First-principles data

Calculations on In2GeS (I-42d) with r²SCAN+rVV10 yield an entropy of lattice vibrations at 50 K of 25.6 J/(mol K), an entropy of lattice vibrations at 100 K of 60.4 J/(mol K), an entropy of lattice vibrations at 200 K of 114.4 J/(mol K), an entropy of lattice vibrations at 298 K of 151.2 J/(mol K), an entropy of lattice vibrations at 600 K of 218.8 J/(mol K) and an entropy of lattice vibrations at 1000 K of 269.2 J/(mol K).
Calculations on BiMgO3 (R3) with r²SCAN yield an entropy of lattice vibrations at 50 K of 8.5 J/(mol K), an entropy of lattice vibrations at 100 K of 27.5 J/(mol K), an entropy of lattice vibrations at 200 K of 70.0 J/(mol K), an entropy of lattice vibrations at 298 K of 106.5 J/(mol K), an entropy of lattice vibrations at 600 K of 184.0 J/(mol K) and an entropy of lattice vibrations at 1000 K of 245.5 J/(mol K).
With r²SCAN+rVV10, we obtain for Cs2PdH4 (P42/mnm) an entropy of lattice vibrations at 50 K of 49.7 J/(mol K), an entropy of lattice vibrations at 100 K of 95.2 J/(mol K), an entropy of lattice vibrations at 200 K of 150.5 J/(mol K), an entropy of lattice vibrations at 298 K of 189.0 J/(mol K), an entropy of lattice vibrations at 600 K of 275.1 J/(mol K) and an entropy of lattice vibrations at 1000 K of 350.7 J/(mol K).
In the lab, CuO (phase not stated) shows a standard entropy of 42.6 J/(mol K) (from free-energy function at 298.15 K). Calculations on CuO (I4/m) with r²SCAN yield an entropy of lattice vibrations at 50 K of 2.6 J/(mol K), an entropy of lattice vibrations at 100 K of 10.6 J/(mol K), an entropy of lattice vibrations at 200 K of 27.6 J/(mol K), an entropy of lattice vibrations at 298 K of 42.2 J/(mol K), an entropy of lattice vibrations at 600 K of 73.0 J/(mol K) and an entropy of lattice vibrations at 1000 K of 97.6 J/(mol K).